Computed values

## C$_{12}$H$_{16}$K$_{2}$N$_{12}$O$_{16}$Zn (space group C2/m)
r2SCAN+rVV10 results
average net Bader charge per K atom: 0.91 e
average net Bader charge per Zn atom: 1.40 e
average net Bader charge per C atom: 1.97 e
average net Bader charge per O atom: -1.26 e
average net Bader charge per N atom: -1.34 e
average net Bader charge per H atom: 0.58 e

## PuRh$_{2}$ intermetallic (space group Fd$\bar{3}$m)
DFT (r2SCAN) results
average net Bader charge per Pu atom: 1.25 e
average net Bader charge per Rh atom: -0.63 e